Crystal, Symmetry, Functional, Sc 3d PDOS at EF (states/eV/Sc atom), Ti 3d PDOS at EF (states/eV/Ti atom), Cu 3d PDOS at EF (states/eV/Cu atom)
Sc5TiCu4, P4/mmm, r2SCAN, 0.76, 0.93, 0.097